Computed values

PBE0 gives Sr7Mg16PtO24 [Fmm2] a total magnetic moment per formula unit of 0.00 μB. r2SCAN+U gives Ca₃CdCr₈O₁₆ [Pm, no. 6] a total magnetic moment per formula unit of 0.00 μB. DFT-r2SCAN predicts that CsTlSe₂ [I4/mcm, no. 140] has a total magnetic moment per formula unit of 0.00 μB. DFT-r2SCAN predicts that CoPd₂Ni₆ [C2/m, no. 12] (remark: another spin order may be lower) has a total magnetic moment per formula unit of 7.05 μB. r2SCAN+rVV10 gives CuTlAs [P4/nmm, no. 129] a total magnetic moment per formula unit of 0.00 μB. DFT-HSE06 gives Cu2RhCo4Ni [P4/mmm] (remark: another spin order may be lower) a total magnetic moment per formula unit of 9.63 μB. DFT-r2SCAN predicts that Sr₂Ta₂O₇ [Cmcm, no. 63] has a total magnetic moment per formula unit of 0.00 μB. r2SCAN+rVV10 gives Zn₂MnI₆ [P3̄1m, no. 162] (remark: another spin order may be lower) a total magnetic moment per formula unit of 5.00 μB. r2SCAN+D4 predicts that Ra₄Hg₄As [P3̄m1, no. 164] has a total magnetic moment per formula unit of 0.00 μB. r2SCANh predicts that LaHoTi₂O₅S₂ [I4mm, no. 107] (remark: 4f moments left out) has a total magnetic moment per formula unit of 0.00 μB. mBEEF predicts that GdPd₂In₃ [P6/mmm, no. 191] (remark: another spin order may be lower) has a total magnetic moment per formula unit of 7.4 μB. DFT-r2SCAN predicts that TaW₂GeSi₅ [P4/nmm, no. 129] has a total magnetic moment per formula unit of 0.00 μB.